1. cubic Co4RhTa (space group No. 216): mBEEF net moment per formula unit 6.69 μB
2. orthorhombic AuGd2Si3 (space group No. 69): PBE+U total magnetic moment 0.00 μB per formula unit
3. orthorhombic TiTeSe2O8 (space group No. 73): r2SCAN+rVV10 magnetic moment 0.00 μB per formula unit
4. triclinic Mn15Ca8SiBP15 (space group No. 1): r²SCAN net moment m per formula unit 5.00 μB
5. Fe2Pd3Au (space group Cmmm): GAM (remark: another spin order may be lower) total magnetic moment per formula unit 7.39 μB
6. orthorhombic AuPd3Y2Ba2 (space group No. 25): r²SCAN total spin moment per formula unit 0.00 μB
7. Ca2Si5N8 (space group Cc): r²SCAN total spin moment 0.00 μB/formula unit
8. orthorhombic Au2LiCsS2 (space group No. 67): PBEsol magnetic moment 0.00 μB per formula unit
9. cubic Mn3NF12 (space group No. 229): r²SCAN (remark: another spin order may be lower) magnetic moment per formula unit 12.0 μB
10. Rb2Li2ZrTe4 (space group P42/mcm): r²SCAN magnetic moment per formula unit 0.00 μB
11. tetragonal Ni4PtCo2Fe (space group No. 99): PBE (remark: another spin order may be lower) total spin moment 9.09 μB per formula unit
12. 1T-NbS2 (space group P-3m1): r²SCAN magnetic moment 0.00 μB per formula unit
13. monoclinic Cr2Th2C3 (space group No. 12): PBEsol total magnetic moment 0.00 μB/formula unit
14. triclinic WLaSrBaO6 (space group No. 2): r2SCAN+U net magnetic moment 1.0 μB per formula unit
15. tetragonal FeHf5Sb2 (space group No. 140): PBE magnetic moment 0.00 μB per formula unit
16. monoclinic H4MnO2Cl2 (space group No. 12): HSE06 (remark: not the ground state) magnetic moment per formula unit 5.00 μB
17. orthorhombic GaV3Ta2 (space group No. 63): r²SCAN total magnetization 0.00 μB per formula unit
18. cubic AlRuSr2Se6 (space group No. 225): PBEsol (remark: another spin order may be lower) magnetic moment 1.67 μB per formula unit
19. trigonal CrEu6Si2S14 (space group No. 143): r²SCAN net magnetic moment 40.00 μB/formula unit
20. Cs3SrPu2Br9 (space group P-3m1): r2SCAN+U magnetic moment per formula unit 12.0 μB
21. trigonal HfZrCrN3 (space group No. 156): r²SCAN net moment per formula unit 0.00 μB
22. rhombohedral Ra5Cl2F8 (space group No. 160): r²SCAN total magnetic moment per formula unit 0.00 μB
23. rhombohedral GaNi2SbO6 (space group No. 146): r²SCAN total spin moment 0.00 μB/formula unit
24. tetragonal AlKSiS4 (space group No. 82): r²SCAN magnetic moment per formula unit 0.00 μB